DFT results

At the r²SCAN+D4 level, Si<sub>4</sub>Se<sub>7</sub>S in P3m1, #156 shows a unit cell volume of 255.9 Å³ and a number of formula units Z of 1.

At the PET-MAD-S 1.6 (machine-learned potential) level, Li<sub>2</sub>Pb<sub>2</sub>S<sub>3</sub> in C2/m, #12 shows a unit cell volume (Z = 2) of 325.9 Å³ and a volume per atom of 23.28 Å³.

At the HSE06+D3 level, PrPt in Pnma, #62 shows a unit cell volume of 186.2 Å³, a number of formula units Z of 4 and a volume per atom of 23.27 Å³.

At the r²SCAN+SOC level, In<sub>3</sub>P<sub>2</sub> in P-3m1, #164 shows a unit cell volume (5 atoms) of 123.1 Å³ and a volume per atom of 24.62 Å³.

According to HSE06, Rb<sub>4</sub>ZrTiSb<sub>4</sub> in I222, #23 has a unit cell volume of 851.0 Å³, a number of formula units Z of 2 and a volume per atom of 42.55 Å³.

According to HSE12+SOC, In<sub>3</sub>AlSbN<sub>3</sub> in Pmm2, #25 has a unit cell volume of 141.5 Å³ and a number of atoms in the cell of 8.

At the PBEsol level, tetragonal Fe2B in I4/mcm shows a unit cell volume of 103.3 Å³ and a number of formula units Z of 4.

At the PBEsol level, BeHg<sub>2</sub>Se<sub>3</sub> in Cmc2<sub>1</sub>, #36 shows a unit cell volume (24 atoms) of 575.0 Å³ and a volume per atom of 23.96 Å³.

According to HSE06, ZnSiP2 in Pna21 has a unit cell volume (Z = 4) of 306.2 Å³.

At the r²SCAN level, Al<sub>3</sub>AsS<sub>6</sub> in P6<sub>3</sub>, #173 shows a unit cell volume of 495.6 Å³ and a number of atoms in the cell of 20.

At the r²SCAN+D3(BJ) level, C<sub>12</sub>H<sub>16</sub>CdN<sub>2</sub>O<sub>8</sub> in C2/m, #12 shows a unit cell volume (78 atoms) of 733.9 Å³.

According to LDA, Si<sub>3</sub>C<sub>5</sub> in P-43m, #215 has a unit cell volume (8 atoms) of 71.16 Å³ and a volume per atom of 8.895 Å³.

According to PBEsol, ε-TaN in P-62m, #189 has a unit cell volume of 67.26 Å³ and a number of formula units Z of 3.

According to PET-MAD-S 1.6 (machine-learned potential), Ca<sub>3</sub>AsCl<sub>3</sub> in Pm-3m, #221 has a unit cell volume of 190.0 Å³ and a number of atoms in the cell of 7.

At the r²SCAN+rVV10 level, Na<sub>3</sub>AsSe<sub>3</sub> in P2<sub>1</sub>3, #198 shows a unit cell volume of 684.6 Å³ and a number of atoms in the cell of 28.

At the PET-OMAD-S (machine-learned potential) level, Ti<sub>2</sub>TaBi in P4/mmm, #123 shows a unit cell volume (Z = 1) of 74.25 Å³ and a volume per atom of 18.56 Å³.

At the r²SCAN level, ScRu<sub>2</sub>Sn in Fm-3m, #225 shows a unit cell volume of 259.8 Å³, a number of atoms in the cell of 16 and a volume per atom of 16.24 Å³.

At the PBEsol level, Sc4MgZnGa2 in P4/mmm shows a unit cell volume (8 atoms) of 150.8 Å³.

According to r²SCAN+rVV10, WTeBr<sub>4</sub> in Cc, #9 has a unit cell volume of 757.9 Å³, a number of atoms in the cell of 24 and a volume per atom of 31.58 Å³.

At the PBEsol level, CaSn2AsBi in P3m1 shows a unit cell volume of 150.0 Å³ and a number of formula units Z of 1.

According to PBEsol, CoNi<sub>4</sub>Al<sub>5</sub> in P3m1, #156 has a unit cell volume of 124.8 Å³ and a number of atoms in the cell of 10.

At the MACE-MPA-0 (machine-learned potential) level, K<sub>3</sub>SbS<sub>4</sub> in I-43m, #217 shows a unit cell volume of 496.1 Å³ and a number of atoms in the cell of 16.

According to r²SCAN+rVV10, Sn<sub>4</sub>PTe<sub>2</sub>Se in P2/m, #10 has a unit cell volume of 219.2 Å³ and a number of formula units Z of 1.

At the r²SCAN level, EuNbO<sub>2</sub>N in Pmc2<sub>1</sub>, #26 shows a unit cell volume (10 atoms) of 131.1 Å³.